Calculated properties

crystal & space group & case & method & remark & result & expt. \\
\hline
Fr2Ni3Se4 & Fmmm & - & r2SCAN+rVV10 & - & mean atomic volume 27 Å^3/atom & - \\
Ba$_{2}$PbO$_{3}$ & P$\bar{1}$ & - & r2SCAN & - & mean on-site force constant Φ$_{ii}$ of Ba 98 N/m; mean on-site force constant Φ$_{ii}$ of Pb 215 N/m; mean on-site force constant Φ$_{ii}$ of O 101 N/m & - \\
Cu$_{5}$SnAs & P4/mmm & - & r2SCAN & - & shear modulus of elasticity 31.6 GPa; elastic modulus 86.9 GPa; Poisson's ratio 0.38; theoretical density 8.33 g/cm3; modulus of hydrostatic compression 118 GPa; Ranganathan–Ostoja-Starzewski anisotropy index 1.0 & - \\
HfFe$_{4}$In & F$\bar{4}$3m & - & r2SCAN & - & mean atomic volume 14 Å^3/atom & - \\
bcc tantalum & - & - & vdW-DF2 & - & B$_{0}$ 182 GPa & bulk modulus = 200 GPa (298 K, isothermal) \\
YMgIn & P6$_{3}$/mmc & - & r2SCAN & - & heat of formation -0.5 eV per atom & - \\
YTlTe$_{2}$ & R$\bar{3}$m & - & r2SCAN & - & static ε$_{r}$ 21 & - \\
Sc$_{2}$RhIr$_{11}$Sn$_{2}$B$_{2}$ & Cm & - & r2SCAN & - & net spin moment 0.0 μB per atom & - \\
Sc2FeSn4Ge2 & I4/mmm & - & MACE-MPA-0 (machine-learned potential) & - & B$_{0}$ 66 GPa & - \\
SrZnOTe & Cmc2$_{1}$ & - & r2SCAN shifted to the HSE06 gap & - & static refractive index n(0) 2.29; optical dielectric constant 5.24; n(589 nm) 2.43; static electronic birefringence 0.159; double refraction for 589 nm light 0.202; Abbe number 12 & - \\
PbFCl-type calcium fluorobromide & - & gap: HSE06, wavelength: 589, thickness: 500 & an independent-particle absorption spectrum (r2SCAN, shifted to HSE06's gap) & - & calculated offset of the absorption edge above E$_{g}$ 0.18 eV; n(589 nm) 1.79; double refraction for 589 nm light 0.065 & - \\
HfAlC$_{2}$ & P4/mmm & +1.2% uniaxial strain along [001] & HISS & - & mean atomic volume 11 Å^3/atom & - \\
In$_{4}$BNP$_{4}$ & R3m & -3.6% uniaxial strain along [0001] & N12 & - & mean atomic volume 20 Å^3/atom & - \\
Ca$_{2}$IrCu$_{3}$Ga$_{4}$ & P$\bar{4}$m2 & - & r2SCAN & - & hyperbolic bandwidth 0.00 eV; mean imaginary part of the interband dielectric function from 800 to 2500 nm 46 & - \\
LaPdGe$_{3}$ & I4mm & - & r2SCAN & - & 5d-projected electron count per La site in the occupied bands 2.0; occupied La 5d band center relative to the Fermi level -3.21 eV; 4f-projected electron count per La site in the occupied bands 0.2; occupied La 4f band center relative to the Fermi level -1.64 eV; 4d-projected electron count per Pd site in the occupied bands 9.2; occupied Pd 4d band center relative to the Fermi level -4.12 eV & - \\
ScMgNi & Cmcm & (0 1 0) surface, terminated by Mg over Sc & r2SCAN & - & azimuthally averaged tensile surface stress 0.4 N/m & - \\
Ba$_{4}$Au$_{3}$Br & Cmmm & - & r2SCAN & - & 5p-projected electron count per Ba site in the occupied bands 6.0; occupied Ba 5p band center relative to the Fermi level -14.47 eV; 5d-projected electron count per Au site in the occupied bands 9.9; occupied Au 5d band center relative to the Fermi level -4.72 eV; 4p-projected electron count per Br site in the occupied bands 5.8; occupied Br 4p band center relative to the Fermi level -5.55 eV & - \\
Mn3Ni5 & Cmmm & - & r2SCAN & - & interband contribution to ε$_{2}$ at 0.5 eV 36; interband contribution to ε$_{2}$ at 0.75 eV 46; interband contribution to ε$_{2}$ at 1 eV 34; interband contribution to ε$_{2}$ at 1.25 eV 38; interband contribution to ε$_{2}$ at 1.5 eV 34; interband contribution to ε$_{2}$ at 2 eV 45 & - \\
Ge$_{2}$Ga$_{2}$Te$_{5}$ & P$\bar{3}$m1 & -0.5% biaxial strain in the (0001) plane & r2SCAN+rVV10 & doubtful & energy difference ΔE with respect to the unstrained lattice 0.541 meV per atom & - \\
YCu$_{3}$Au$_{2}$ & P6/mmm & - & r2SCAN & - & 4d-projected electron count per Y site in the occupied bands 2.1; occupied Y 4d band center relative to the Fermi level -3.06 eV; 3d-projected electron count per Cu site in the occupied bands 9.8; occupied Cu 3d band center relative to the Fermi level -2.79 eV; 5d-projected electron count per Au site in the occupied bands 9.6; occupied Au 5d band center relative to the Fermi level -5.35 eV & - \\
Cr$_{2}$TeSe$_{2}$ & Immm & - & r2SCAN & - & first-neighbor distance r(Cr–Se) 2.54 Å; first-neighbor distance r(Cr–Te) 2.75 Å & - \\
RuOCl$_{2}$ & Immm & at 6 GPa & PBEsol+DMFT & - & largest persistent d-electron local moment in the paramagnet 0.089 μ_B; largest instantaneous d-shell moment m$_{inst}$ 1.506 μ_B; quasiparticle mass enhancement 1.175 & - \\
UGeSe & I4/mmm & +1% uniaxial strain along [001] & HSE06 & - & calculated energy band gap 0.0 eV & - \\
NaZr2TiF11 & C2/m & - & r2SCAN+U & - & magnitude of the Zr quadrupole coupling constant 30.7 MHz; highest nuclear quadrupole resonance frequency of zirconium 8.75 MHz; zz component of the Ti electric-field-gradient tensor in its principal axis system -5.70 ×10²¹ V/m²; electric field gradient asymmetry η at the titanium nucleus 0.06; magnitude of the Ti quadrupole coupling constant 34.1 MHz; highest nuclear quadrupole resonance frequency of titanium 7.30 MHz & - \\
NaHgAs & Pnma & (1 0 2) surface & r2SCAN+rVV10 & - & surface energy 0.5 J/m^2 & - \\
Cu$_{6}$TaNbTe$_{8}$ & P$\bar{4}$m2 & - & HSE06 & - & calculated E$_{g}$^SOC 1.44 eV & - \\
BaCa7 & Fm-3m & - & r2SCAN & - & logarithmic derivative of the magnetic moment with respect to volume 0.71; modulus of hydrostatic compression 15.4 GPa & - \\
Ag$_{2}$InBS$_{4}$ & I$\bar{4}$ & - & r2SCAN & - & band gap pressure coefficient 44.3 meV/GPa; calculated derivative of the band gap with respect to ln V -3.29 eV; calculated hydrostatic deformation potential of the lowest direct gap (dE/d ln V) -3.32 eV; modulus of hydrostatic compression 74.2 GPa & - \\
La3MnInS7 & P6_3 & - & r2SCAN and HSE06 & - & vibrational frequency with the highest IR intensity 181 cm⁻¹; maximum IR mode intensity 1152 km/mol; summed IR intensity ΣI_IR 6031 km/mol; highest polar LO phonon frequency 371 cm⁻¹ & - \\
LaRuAsF & P4/nmm & - & r2SCAN & - & zz component of the F electric-field-gradient tensor in its principal axis system 0.71 ×10²¹ V/m²; electric field gradient asymmetry η at the fluorine nucleus 0.00 & - \\
cesium uranate & Cmmm & (0 1 0) surface & r2SCAN+rVV10 & - & E$_{vac}$ − E$_{VBM}$ 3.4 eV & - \\
Sc$_{6}$PtGa$_{2}$ & Immm & - & r2SCAN & - & mean atomic volume 21 Å^3/atom & - \\